Simulation summary

1. SnLa6P2Se3 [#2], substitutional Cl on the Se site (site 1 of 2), substituted fraction x = 1/9: DFT-PBEsol substitution energy 0.34 eV
2. Rh4SrP3 [#123], substitutional Se on the P site (4-fold site), substituted fraction x = 1/12: DFT-PBEsol substitution energy 0.75 eV
3. ScFe2Al4 [I4/mmm], Ge substituting for Al, 1 in 16: DFT-PBEsol substitution energy 0.02 eV
4. Al2ZnW [#119], substitutional Zr on the W site, substituted fraction x = 1/9: DFT-PBEsol substitution energy -0.58 eV
5. BaSiP2O8 [#12], substitutional Sb on the P site, substituted fraction x = 1/8: DFT-r2SCAN (remark: doubtful: the cell isn't fully relaxed) substitution energy 5.71 eV
6. FeSi [Pm-3m], Cu substituting for Si, 1 in 16: OFR2 (remark: doubtful: it includes the strain energy of another functional's geometry) substitution energy 0.93 eV
7. PtTe [#166], substitutional Ge on the Pt site, substituted fraction x = 1/14: rev-vdW-DF2 (remark: doubtful: it includes the strain energy of another functional's geometry) substitution energy 0.76 eV